formula & space group & system & functional & remark & result \\
\hline
orthorhombic SrSn$_{4}$Se$_{5}$ & Immm & - & r2SCAN+rVV10 & - & nearest neighbours (Sn–Se) 3.00 Å; nearest neighbours (Sr–Se) 3.02 Å \\
tetragonal Zr$_{2}$Ni$_{2}$InSb (1 1 2) & I$\bar{4}$2d & outermost layer InSb, subsurface 2 Ni, from the bulk band edges & HSE06 & - & surface ionization energy 4.8 eV \\
triclinic CrVO$_{3}$ & P1 & - & r2SCAN+U shifted to the HSE06 gap & - & refractive index at long wavelengths 2.32; electronic permittivity 5.39; refractive index at 589 nm 2.44; birefringence at long wavelengths 0.060; birefringence at 589 nm 0.085; onset of direct absorption at 1 per μm 2.77 eV \\
C2 In1 Sc4 Si1 & P-6m2 & - & r2SCAN+SOC & - & formation energy -0.7 eV/atom \\
stibiocolumbite (NbSbO$_{4}$) & - & electrons & HSE06+SOC & - & Seebeck coefficient at 300 K (doping 1e+18 per cm³) -731 μV/K; Seebeck coefficient at 300 K (doping 1e+19 per cm³) -533 μV/K; Seebeck coefficient at 300 K (doping 1e+20 per cm³) -337 μV/K; Seebeck coefficient at 300 K (doping 1e+21 per cm³) -151 μV/K \\
orthorhombic scandium(III) telluride (Sc$_{2}$Te$_{3}$) & Immm & at a temperature of 300 K & r2SCAN+rVV10 & - & cubic forces at classical thermal displacements percent of harmonic 19; four phonon percent of heat carrying phonons scattering 9; tunnelling percent of conductivity 2 \\
cubic CaCu$_{3}$Fe$_{2}$Sb$_{2}$O$_{12}$ & Pn$\bar{3}$ & - & HSE06 & - & electronic permittivity 4.82; refractive index 2.20; birefringence 0.000; reflectance below the gap 0.140; electronic polarisability 28.3 Å³ per formula unit \\
hexagonal Co$_{3}$MnO$_{8}$ & P6$_{3}$mc & - & r2SCAN+U & - & distance to the next valence band of its spin 0.08 eV \\
orthorhombic Mg$_{2}$CdZnTe$_{4}$ & Pmm2 & - & r2SCAN+D3(BJ)-ATM & - & computed band gap 2.1 eV \\
hexagonal Hf$_{5}$Ge$_{3}$ & P6$_{3}$/mcm & $\mathrm{Al_{Ge}}$, substitution level 1/12 & PBEsol & - & density of states within about 0.4 eV of the Fermi level 0.490 states/eV per atom \\
hexagonal YNiCu$_{4}$ & P$\bar{6}$m2 & spin-orbit: if heavy & phonons alone in r2SCAN, at 300 K & - & phonon-limited resistivity at 300 K in r2SCAN, with any correction for spin-orbit coupling 13.41 μΩ cm; mean free path of electrons at 300 K in r2SCAN, with any correction for spin-orbit coupling 9.6 nm \\
tetragonal ZrPd$_{8}$ & I4/mmm & - & r2SCAN & - & reflectance (450 nm) 53 %; reflectance (550 nm) 56 %; reflectance (633 nm) 56 %; reflectance (650 nm) 55 % \\
monoclinic V$_{5}$Mo$_{5}$Cr$_{2}$ & C2/m & - & r2SCAN & - & nearest neighbours (V–Mo) 2.58 Å; nearest neighbours (V–Cr) 2.59 Å; nearest neighbours (Mo–Mo) 2.60 Å; nearest neighbours (Mo–Cr) 2.61 Å \\
orthorhombic TaRhGe (2 1 0) & Pnma & - & r2SCAN & - & surface energy 2.0 J/m2 \\
LaScPd2 & R-3m & - & r2SCAN & - & plasma frequency 3.89 eV; rms Fermi velocity 4.17 ×10⁵ m/s; resistivity times mean free path 14.3 ×10⁻¹⁶ Ω m²; lowest plasma frequency 3.27 eV; highest plasma frequency 4.17 eV; resistivity times mean free path along best axis 12.7 ×10⁻¹⁶ Ω m² \\
tetragonal La$_{2}$SeSF$_{2}$ & P4mm & - & r2SCAN & - & largest Pockels coefficient 0.90 pm/V; largest n3r 13.0 pm/V; largest n3r over the permittivity along the field 0.76 pm/V \\
Ru (0001) on B$_{2}$O$_{3}$ (01$\bar{1}$1) & - & - & r2SCAN+rVV10 & this method failed a lab check: a work of adhesion's change between two substrates & work of separation 0.650 J/m²; work of adhesion (at most twice the metal's surface energy) 0.650 J/m²; contact angle 143 degrees \\
hexagonal KHg$_{2}$O$_{2}$I & P6$_{2}$22 & - & r2SCAN+rVV10 & - & field gradient Vzz (K) 2.52 ×10²¹ V/m²; field gradient's asymmetry (K) 0.15; quadrupole coupling size (K) 3.67 MHz; highest NQR line (K) 1.84 MHz; field gradient Vzz (O) -13.0 ×10²¹ V/m²; field gradient's asymmetry (O) 0.92 \\
amorphous Nb0.8Sc0.2O2.3 on 4H-SiC & - & - & r2SCAN & a learned potential made the glass & insulator density 3.40 g/cm³; insulator's optical permittivity 3.50 \\
monoclinic ZnPb$_{2}$SnTe$_{4}$ & P2/m & - & optPBE-vdW & - & formation energy -0.3 eV/atom \\
monoclinic Zr$_{2}$Ni$_{2}$Si & C2/c & - & r2SCAN & - & interband ε2 (3 eV) 13; interband ε2 (5 eV) 9.4 \\
trigonal InAl$_{3}$P$_{3}$As & P3m1 & - & r2SCAN+D3(BJ) & - & volume 22 Å³/atom \\
monoclinic VNiSi$_{3}$ & P2/m & - & PBEsol & - & volume 14 Å³/atom \\
SrSbO2F & P21/m & - & r2SCAN & - & energy above hull 59 meV/atom; cohesive energy 4.80 eV/atom; density 4.58 g/cm³; formation energy with spin-orbit coupling -2.618 eV/atom \\
orthorhombic MgPt$_{2}$In & Pmm2 & - & HISS & - & computed band gap 0.0 eV \\
Sr5Mg19Si12 & P-62m & - & r2SCAN & - & resistivity times mean free path along worst axis 563 ×10⁻¹⁶ Ω m² \\
tetragonal LaMgAl$_{3}$ & I$\bar{4}$m2 & - & r2SCAN & - & electrons per atom (filled shells, La 5d) 2.3; band centre from the Fermi level (filled shells, La 5d) -2.15 eV; electrons per atom (filled shells, La 4f) 0.1; band centre from the Fermi level (filled shells, La 4f) -1.55 eV; electrons per atom (filled shells, Al 3p) 2.4; band centre from the Fermi level (filled shells, Al 3p) -2.86 eV \\
orthorhombic Ba$_{8}$IrPdPt$_{2}$ & Cmmm & - & r2SCAN & - & field gradient Vzz (Pd) -3.62 ×10²¹ V/m²; field gradient's asymmetry (Pd) 0.43; quadrupole coupling size (Pd) 57.8 MHz; highest NQR line (Pd) 16.8 MHz \\
tetragonal ZnPaMo$_{2}$O$_{8}$ & I$\bar{4}$ & - & r2SCAN+U & - & site moments (Pa) 0.08 μB \\
trigonal cesium hexafluorozirconate (Cs$_{2}$ZrF$_{6}$) & P$\bar{3}$m1 & - & PBEsol & - & lowest optical phonon at the zone centre (negative if imaginary) 52.63 cm⁻¹ \\
zeolite ABW-type LiZnAsO$_{4}$·H$_{2}$O & - & - & r2SCAN & - & electron Frohlich coupling 2.77; electron polaron binding 155 meV; electron polaron mass 0.85 m_e; hole Frohlich coupling 10.6; mean longitudinal polar phonon 54 meV \\
hexagonal LuNiP & P6$_{3}$/mmc & - & r2SCAN & - & unscreened plasma energy of free electrons 3.94 eV; least unscreened plasma energy over polarisations 3.69 eV; lowest plasmon 17.63 eV; sunlight absorbed by an opaque piece 53 %; daylight through a 10 nm film 37 %; width of hyperbolic range 0.00 eV \\